C10H8F2O2 [P1, #1] | HSE06 | calculated least direct gap: 4.74 eV | calculated band gap with spin-orbit coupling: 4.61 eV
SrMn2CrF8 [Cmmm] | r²SCAN+SOC | magnetic anisotropy constant: 0.38 MJ/m³ | magnetic anisotropy energy: 0.14 meV per magnetic atom
Zn2AgCu5 [Amm2, #38] | r2SCAN | shear modulus: 42.9 GPa | Young's modulus: 117 GPa | Poisson ratio: 0.36 | density: 9.10 g/cm³ | hydrostatic bulk modulus: 139 GPa | universal anisotropy index: 0.42
Te in place of Si at the interface of C49-TiSi2(021) on Si(110), 0.6×10¹⁴ per cm² | r2SCAN (remark: the contact is strongly strained; the reference site may not be converged; an idealized interface; this method failed its lab check) | segregation energy (from the interior of Si): -2.47 eV | segregation energy (from the interior of C49-TiSi2): -2.00 eV
BaGeIrO6 [P312] | r2SCAN | electron mass (in the ab plane): 1.6 m_e | electron mass (along c): 3.2 m_e
BaGdAuSe3 [Cmcm] | r²SCAN+rVV10 | distance to the next valence band of its spin: 0.05 eV
Mo4Gd4O11 [Pbam, #55] | r²SCAN+U shifted to the HSE06 gap | refractive index at 589 nm (along a): 2.80 | refractive index at 589 nm (along b): 2.68 | refractive index at 589 nm (along c): 2.98
Im-3m W(110) on Pm-3m TaIr3(110) | r²SCAN+rVV10 | work of separation: 5.93 J/m² | shortest distance across: 2.51 Å | contact potential: 0.408 eV
HfBiSe [C2/m, #12] | r²SCAN+rVV10 | plasma frequency: 3.73 eV | rms Fermi velocity: 7.07 ×10⁵ m/s | resistivity times mean free path: 27.4 ×10⁻¹⁶ Ω m² | lowest plasma frequency: 1.75 eV | highest plasma frequency: 4.94 eV | resistivity times mean free path along best axis: 16.8 ×10⁻¹⁶ Ω m²
BaPd2As2 [P4/mmm] | r²SCAN+SOC (remark: The undoped crystal's own electrons and holes change the coefficient by 10 μV/K or more up to 10²¹ per cm³ at 300 K, up to 10²¹ at 600 K and up to 10²¹ at 900 K, and the second set's often at heavier doping and lower temperature too. Those values, of which some even have their sign reversed, hang on the overlap, and on giving electrons and holes the same relaxation time. r2SCAN can close a real gap) | undoped Seebeck coefficient (a, 300 K): -4 μV/K | undoped Seebeck coefficient (a, 600 K): -9 μV/K | undoped Seebeck coefficient (a, 900 K): -12 μV/K | undoped Seebeck coefficient (c, 300 K): -22 μV/K | undoped Seebeck coefficient (c, 600 K): -27 μV/K | undoped Seebeck coefficient (c, 900 K): -31 μV/K
Zn8Ni4Sc [I4/mmm, #139] | r2SCAN | permittivity at 633 nm (ε1): 0.23 | permittivity at 633 nm (ε2): 17
NpFrF6 [R-3, #148] | r2SCAN | electron density of states mass: 39 m_e | effective density of conduction states at 300 K: 6.1e+21 per cm³ | distance to the next conduction band of its spin: 0.00 eV | distance to the conduction bottom of the other spin: 0.50 eV | hole density of states mass: 34 m_e | effective density of valence states at 300 K: 5.1e+21 per cm³